According to r2SCAN+rVV10, orthorhombic As2 K3 Tl1 (space group Ibam) has an E_form of -0.5 eV/atom.
According to HISS, orthorhombic Ag2 Mn1 Se4 Zr1 (space group Fmm2) (remark: doubtful) has a hole eff. mass (directional harmonic avg.) of 1.339 m_e.
According to r2SCAN meta-GGA, hexagonal S6 V3 Zr1 (space group P6322) has a mean Bader atomic volume of zirconium of 12.9 Å^3, a mean Bader atomic volume of vanadium of 9.9 Å^3 and a mean Bader atomic volume of sulfur of 23.1 Å^3.
According to r2SCAN meta-GGA, Nb2WMn (space group P4/mmm) has a nearest-neighbour Nb–Mn distance of 2.76 Å and a nearest-neighbour Nb–W distance of 2.76 Å.
According to PBE0, Be on Al's site next to Ca on Al's site in wurtzite AlN (space group P63mc) (remark: the host may rearrange around Be_Al–Ca_Al(+2); the host may rearrange around Be_Al–Ca_Al(+1)) has a (2+/+) thermodynamic transition level above the valence band edge of 0.45 eV.
At the r2SCAN meta-GGA level, orthorhombic Pd1 Zn2 (space group Cmm2) shows an unscreened plasma frequency of 3.58 eV, a r.m.s. Fermi speed of 6.16 ×10⁵ m/s, a product of electrical resistivity ρ and carrier mean free path λ of 25.8 ×10⁻¹⁶ Ω m², a smallest principal plasma frequency of 2.81 eV, a ħω_p (max) of 4.18 eV and a ρλ product along the best axis of 19.9 ×10⁻¹⁶ Ω m².
According to r2SCAN meta-GGA, tetragonal Ca1 Ir4 Sn6 (space group I-42m) has a λ at the reflectance dip of 450 nm and a reflectance at the dip of 46 %.
According to r2SCAN meta-GGA, Ca2InN (space group R-3m) has an interband part of Im ε(ω) at a photon energy of 0.5 eV of 48, an interband part of Im ε(ω) at a photon energy of 0.75 eV of 14, an interband part of Im ε(ω) at a photon energy of 1 eV of 11, an interband part of Im ε(ω) at a photon energy of 1.25 eV of 10, an interband part of Im ε(ω) at a photon energy of 1.5 eV of 8.7 and an interband part of Im ε(ω) at a photon energy of 2 eV of 3.5.
At the r2SCAN meta-GGA level, Hg-site Au in hexagonal Hg1 Rb6 S4 (space group P63mc) (1 in 4) shows a net spin magnetisation per cell of 1 μB and a largest atomic spin magnetic moment of 0.263 μB.
According to r2SCAN meta-GGA, the random-alloy phase of La0.5Gd1.5O3 (space group P-3m1) has a mean abs. μ_spin in Gd spheres of 6.84 μB.
According to r2SCAN meta-GGA, cubic In2 O1 Y6 (space group Fm-3m) has an occupation n_4d per Y atom of 2.0, an occupied Y 4d band center relative to the Fermi level of -1.57 eV, an occupation n_5s per In atom of 1.1, an occupied In 5s band center relative to the Fermi level of -5.81 eV, an occupation n_5p per In atom of 2.6 and an occupied In 5p band center relative to the Fermi level of -1.82 eV.
At the r2SCAN + SOC level, tetragonal Cs2 F5 Mn1 (space group P4/mmm) shows a MCA constant of 0.61 MJ/m³ and a magnetocrystalline energy of 0.67 meV per magnetic atom.
According to DFT (PBEsol), orthorhombic Ba4 H4 S1 Se1 (space group Cmmm) has a mean clamped-ion dielectric constant of 5.304 and a n_avg (long-wavelength limit, mean over directions) of 2.303.
At the HSE06 hybrid DFT level, the orthorhombic chromium(III) nitride (111) surface (space group Cmcm) (outermost layer a half-occupied layer of Cr, subsurface N, from the bulk band edges) shows a surface ionization potential (IP) of 4.9 eV.
At the r2SCAN+rVV10 level, triclinic C15H18ClNO (space group P-1) shows an atomic volume of 9 Å³/atom.
At the r2SCAN+rVV10 level, BaGeO3(001)/SnO2(101) shows a separation work of 1.49 J m-2, a minimum atom–atom distance between film and substrate of 2.11 Å and an interface dipole Δ of -2.78 eV.